Computed values

Ti5NbIr6 in Immm; r2SCAN; unit cell volume (Z = 2): 359.7 Å³
CaBi2SnO6 in R3; LDA; conventional cell volume (hexagonal axes): 431.4 Å³; number of formula units Z: 3
PbCdTe2 in R-3m; LDA; cell volume (hexagonal axes): 349.3 Å³; number of atoms in the cell: 12
Na2ClI in R-3m; RPBE; volume of the conventional unit cell (hexagonal axes): 372.0 Å³; number of formula units Z: 3
Ag2TeO2 in P21; r2SCAN+rVV10; volume of the conventional unit cell (Z = 16): 1271 Å³
Na2TaNbO6 in P4/mmm; LDA; unit cell volume: 120.0 Å³; number of formula units Z: 1
NaCuVF6 in Pc; r2SCAN; volume of the conventional unit cell: 216.7 Å³; number of formula units Z: 2
La4Ge3 in I-43d; r2SCAN+rVV10; unit cell volume: 816.2 Å³; number of atoms in the cell: 28
Ti5Pd in P4/mmm; r2SCAN; unit cell volume (6 atoms): 100.2 Å³; volume per atom: 16.70 Å³
antimony in P4/mmm; PBEsol; unit cell volume: 28.74 Å³; number of atoms in the cell: 1; volume per atom: 28.74 Å³
Rh2GaPb in P63/mmc; r2SCAN; volume of the conventional unit cell: 139.0 Å³; number of formula units Z: 2
Ti4C2SnP in P-6m2; r2SCAN-L; volume of the unit cell (8 atoms): 110.4 Å³
zinc-blende NbN in F-43m; PBE; conventional cell volume: 108.3 Å³; number of formula units Z: 4
CrMnPt2Cd2 in R3m; PBE (remark: not the ground state); cell volume V (hexagonal axes): 370.2 Å³; number of atoms in the cell: 18; volume per atom: 20.57 Å³
Sn2GeTe3Se in Cm; PBEsol; unit cell volume: 408.3 Å³; number of atoms in the cell: 14
cubic tungsten carbide; MACE-MPA-0 (machine-learned potential); unit-cell volume (8 atoms): 81.70 Å³
MnPdS2 in R-3m; PBEsol (remark: doubtful: it relaxed to a cell whose proportions differ from the given one's by over 8%); cell volume V (hexagonal axes): 182.4 Å³; number of formula units Z: 3
Zn3Al2S6 in R3; r2SCAN; cell volume (hexagonal axes, 33 atoms): 683.4 Å³; volume per atom: 20.71 Å³
LiFe2O3 in P-1; r2SCAN+U; cell volume V (Z = 2): 114.0 Å³
Cu4WSe5 in Cm; r2SCAN+rVV10; cell volume V: 1664 Å³; number of atoms in the cell: 80; volume per atom: 20.80 Å³
Y2MnFeCo2Si4 in P-4m2; r2SCAN; unit cell volume: 149.3 Å³; number of atoms in the cell: 10
Ga4SnSb2S in Fmm2; PBE0; volume of the unit cell (96 atoms): 2601 Å³; volume per atom: 27.09 Å³
LiCeSn2 in Cmcm; PET-OMat-S (machine-learned potential); volume of the conventional unit cell (16 atoms): 394.9 Å³
HfGeSi in F222; PBEsol; conventional cell volume: 394.9 Å³; number of formula units Z: 8; volume per atom: 16.45 Å³